DFT results

Q: What does r2SCAN+rVV10 give for CaOsN2 in Cm, No. 8 (spin polarization neglected)?
A: The calculated minimum direct band gap is 0.69 eV.